First-principles data

Mn4SiO7TeCl2 [No. 11]; r²SCAN+U+rVV10 shifted to the HSE06 gap; photon energy at which the direct absorption coefficient reaches 1 μm⁻¹: 3.77 eV; theoretical absorption threshold measured from the band-gap energy: 0.01 eV; photon energy at which the direct absorption coefficient reaches 10 μm⁻¹: 4.61 eV; optical absorption coefficient for vertical transitions at a wavelength of 589 nm: 0.00 per μm; ideal solar cell efficiency for a 0.5 μm thick absorber with direct absorption only: 0.3 %
Al2MgSi6O16 [No. 1]; r²SCAN shifted to the HSE06 gap; photon energy at which the direct absorption coefficient reaches 1 μm⁻¹: 7.37 eV; theoretical absorption threshold measured from the band-gap energy: 1.00 eV; photon energy at which the direct absorption coefficient reaches 10 μm⁻¹: 8.65 eV; optical absorption coefficient for vertical transitions at a wavelength of 589 nm: 0.00 per μm; ideal solar cell efficiency for a 0.5 μm thick absorber with direct absorption only: 0.0 %